Computed values

Task: estimate the Boltzmann transport with scattering in proportion to the density of states (r2SCAN's bands fitted to HSE06's, with spin-orbit coupling) result for PbSnPoTe [R3m, rhombohedral] (temperature: 300, bands: hse06).
Answer: thermopower of the undoped material at 300 K with DOS-proportional scattering -41 μV K⁻¹